Simulation summary

Within r²SCAN, RbZnAlF<sub>6</sub> [Imma, orthorhombic] is found to have a cell volume (36 atoms) of 504.0 Å³ and a volume per atom of 14.00 Å³.

Within HSE, Li<sub>2</sub>MgZnSb<sub>2</sub> [P-4m2, tetragonal] is found to have a unit-cell volume (6 atoms) of 137.2 Å³.

Within DFT-LDA, Ga5P3As2 [C2] is found to have a unit cell volume of 418.6 Å³ and a number of atoms in the cell of 20.

LiFe<sub>2</sub>Ga [I4/mmm, tetragonal] was studied in r²SCAN, where its unit-cell volume equals 98.48 Å³ and its number of formula units Z equals 2.

Within GFN1-xTB (tight binding), GeSi<sub>2</sub> [P3m1, trigonal] is found to have a conventional cell volume (6 atoms) of 136.4 Å³.

Within r²SCAN, La2MoWN6 [Pm] is found to have a unit cell volume of 131.7 Å³, a number of atoms in the cell of 10 and a volume per atom of 13.17 Å³.

Within MACE-MPA-0 (machine-learned potential), Mg<sub>2</sub>Ni<sub>2</sub>Al [Immm, orthorhombic] is found to have a unit cell volume of 155.7 Å³ and a number of formula units Z of 2.

lanthanum trihydride (LaH<sub>3</sub>) [Fm-3m, cubic] was studied in SCAN, where its unit-cell volume (Z = 4) equals 171.7 Å³.

rubidium graphite (RbC<sub>8</sub>) [Pmmm, orthorhombic] was studied in r²SCAN, where its unit cell volume equals 120.6 Å³ and its number of atoms in the cell equals 9.

Within r2SCAN+rVV10, PaC [Pmmm] is found to have a volume of the unit cell of 251.7 Å³ and a number of atoms in the cell of 14.

thallium(I) bromide (TlBr) [P6<sub>3</sub>/mmc, hexagonal] was studied in GGA-PBE, where its conventional cell volume equals 190.2 Å³ and its number of formula units Z equals 2.

NaNi(SO4)F [C2/c] was studied in r2SCAN+U, where its unit cell volume (32 atoms) equals 362.6 Å³.

Within GGA-PBEsol, WMo<sub>3</sub>N<sub>4</sub> [Pmm2, orthorhombic] is found to have a unit cell volume (8 atoms) of 79.59 Å³ and a volume per atom of 9.949 Å³.

Within PW91, titanium (Ti) [R-3m, rhombohedral] is found to have a cell volume V (hexagonal axes, 9 atoms) of 156.7 Å³ and a volume per atom of 17.41 Å³.

Y<sub>3</sub>B [Pnma, orthorhombic] was studied in r²SCAN, where its cell volume V equals 404.3 Å³ and its number of atoms in the cell equals 16.

Within DFT-LDA, Ba<sub>2</sub>SrCa [P4mm, tetragonal] is found to have a unit cell volume of 192.0 Å³, a number of formula units Z of 1 and a volume per atom of 48.00 Å³.

Ca<sub>3</sub>Fe<sub>4</sub>O<sub>9</sub> [C2/m, monoclinic] was studied in r2SCAN+U, where its unit cell volume equals 363.2 Å³ and its number of formula units Z equals 2.

Within r²SCAN, Y<sub>2</sub>Zn<sub>15</sub>Al<sub>2</sub> [R-3m, rhombohedral] is found to have a volume of the conventional unit cell (hexagonal axes, Z = 3) of 889.8 Å³.

La<sub>5</sub>Ge<sub>3</sub>C [P6<sub>3</sub>/mcm, hexagonal] was studied in r2SCAN+rVV10, where its cell volume equals 486.2 Å³ and its number of formula units Z equals 2.

Within MACE-MPA-0 (machine-learned potential), Al6N2P3Sb [Pm] is found to have a volume of the unit cell of 211.9 Å³ and a number of atoms in the cell of 12.

Si<sub>2</sub>Ge<sub>3</sub> [R3m, rhombohedral] was studied in Tersoff (force field), where its unit cell volume (hexagonal axes) equals 646.1 Å³ and its number of atoms in the cell equals 30.

Within r2SCAN+D4, (POCl<sub>3</sub>)(Cl<sub>2</sub>) [P2<sub>1</sub>/m, monoclinic] is found to have a unit cell volume of 402.8 Å³, a number of formula units Z of 2 and a volume per atom of 28.77 Å³.

CaSrTi2O6 [P4mm] was studied in MACE-MPA-0 (machine-learned potential), where its unit cell volume (10 atoms) equals 121.8 Å³.

Within r²SCAN, KNaIn2I4 [P2/m] is found to have a unit cell volume of 330.4 Å³ and a number of formula units Z of 1.